Computed values

Calculations on Bi2CdHfO6 [R3] with HSE06 with spin-orbit coupling yield an Eg^dir − Eg (HSE06+SOC) of 0.14 eV and a valley splitting at the valence band maximum (HSE06) of 25 meV.